{"formula": "PbSe2", "sg": "Pa-3", "xc": "r2SCAN + SOC", "remark": "The undoped crystal's own electrons and holes change the coefficient by 10 μV/K or more up to 10¹⁸ per cm³ at 300 K, up to 10¹⁹ at 600 K and up to 10¹⁹ at 900 K, and the second set's often at heavier doping and lower temperature too. Those values hang on the gap, and on giving electrons and holes the same relaxation time. r2SCAN usually makes a gap too narrow. HSE06 gives these bands a gap of 0.32 eV", "S_undoped(300 K) [uV/K]": -62, "S_undoped(600 K) [uV/K]": 84, "S_undoped(900 K) [uV/K]": 124}
{"formula": "MgAu2Sn", "sg": "Pm", "xc": "r2SCAN", "density of states at the Fermi energy including spin-orbit interaction [per eV per atom]": 0.33}
{"formula": "La3Ir4Zn4", "sg": "Immm", "xc": "r2SCAN", "density of states at the Fermi energy including spin-orbit interaction [per eV per atom]": 0.42, "SOC-corrected cohesive energy [eV atom⁻¹]": 4.47}
{"formula": "Zr3Zn2Al3", "sg": "Cmcm", "xc": "r2SCAN", "CIE 1976 lightness": 74, "colour parameter a*": 2, "CIE 1976 b* coordinate": 5, "CIELAB chroma C*": 5}
{"formula": "TaW3N4", "sg": "Amm2", "xc": "PBEsol", "electrical resistivity at 300 K [μΩ·cm]": 30.4}
{"formula": "Ba3Au4Sb4", "sg": "C2/m", "xc": "r2SCAN+rVV10", "stiffness coefficient c44 [GPa]": 23.1, "stiffness coefficient c55 [GPa]": 24.2, "stiffness coefficient c66 [GPa]": 29.2, "stiffness coefficient c15 [GPa]": -2.7, "stiffness coefficient c25 [GPa]": 9.3, "stiffness coefficient c35 [GPa]": 1.2}
{"formula": "SbSeBr", "sg": "Cmc21", "xc": "PET-OMat-S+D3(BJ) (machine-learned potential)", "mean atomic volume [Å³ per atom]": 29.6}
{"formula": "K4VCl6", "sg": "P4/mnc", "xc": "HSE06", "computed minimum direct band gap [eV]": 4.32}
{"formula": "YbAuBi", "sg": "P63mc", "case": "electrons", "xc": "r2SCAN + SOC", "remark": "The undoped crystal's own electrons and holes change the coefficient by 10 μV/K or more up to 10²¹ per cm³ at 300 K, up to 10²¹ at 600 K and up to 10²¹ at 900 K, and the second set's often at heavier doping and lower temperature too. Those values hang on the overlap, and on giving electrons and holes the same relaxation time. r2SCAN can close a real gap", "S at carrier concentration 1e+18 cm⁻³ and T = 600 K [uV/K]": -105, "S at carrier concentration 1e+19 cm⁻³ and T = 600 K [uV/K]": -105, "S at carrier concentration 1e+20 cm⁻³ and T = 600 K [uV/K]": -104, "S at carrier concentration 1e+21 cm⁻³ and T = 600 K [uV/K]": -90}
{"formula": "CdHgO2", "sg": "P63/mmc", "xc": "PBEsol", "lowest optical-branch frequency at the BZ center (negative for an imaginary mode) [1/cm]": 13.82}
{"formula": "CaSn2Te4", "sg": "Cmcm", "xc": "r2SCAN+rVV10", "remark": "metallic, and in good metals electrons carry most of the heat", "B/G": 1.90, "compressional wave velocity [km s⁻¹]": 3.36, "shear wave velocity [km s⁻¹]": 1.87, "mean sound velocity v_m [km s⁻¹]": 2.08, "Debye temperature T_D [K]": 195, "theoretical minimum κ_L [W/mK]": 0.39}
{"formula": "rhombohedral GeTe(11-20) covered by cubic SrO(100)", "xc": "r2SCAN+rVV10", "interface separation energy [J m⁻²]": 0.366, "shortest interatomic distance across the interface [Å]": 3.47, "dipole potential step across the interface [eV]": -0.644}
{"formula": "SrLaPd2Sb2", "sg": "P-3m1", "xc": "r2SCAN+rVV10", "antimony electric field gradient (V_zz) [×10²¹ V/m²]": -13.5, "EFG asymmetry parameter η at the Sb site": 0.00, "size of the Sb NMR quadrupolar coupling C_Q [MHz]": 177, "highest-frequency Sb NQR line [MHz]": 53.1}
{"formula": "CdPdF6", "sg": "R-3", "case": "mobile holes (h⁺)", "xc": "r2SCAN + SOC", "remark": "The holes are so heavy that they may hop rather than move in bands, which the calculation assumes", "S at carrier concentration 1e+18 cm⁻³ and T = 900 K [uV/K]": 860, "S at carrier concentration 1e+19 cm⁻³ and T = 900 K [uV/K]": 661, "S at carrier concentration 1e+20 cm⁻³ and T = 900 K [uV/K]": 463, "S at carrier concentration 1e+21 cm⁻³ and T = 900 K [uV/K]": 264}
{"formula": "amorphous Si0.89Y0.11O1.94", "xc": "HSE06", "remark": "a learned potential made the glass", "computed band gap E_g including band-tail states [eV]": 6.073}
{"formula": "Au7Co", "sg": "Fm-3m", "xc": "LDA+SOC", "remark": "not the ground state", "density of electronic states g(E) within roughly 0.2 eV on either side of the Fermi level [states/eV per atom]": 1.072, "maximum atom-resolved spin moment [Bohr magnetons]": 1.616, "maximum absolute local orbital moment [Bohr magnetons]": 0.181}